DFT results

## Cd2SnSiP4 (I-4), Cd vacancy, site 2c at 0 0.5 0.25
HSE results
transition level above valence band (-1/-2): 0.68 eV
transition level below conduction band (-1/-2): 1.28 eV

## Al2C (P63/mmc)
r²SCAN results
calculated band gap: 0.07 eV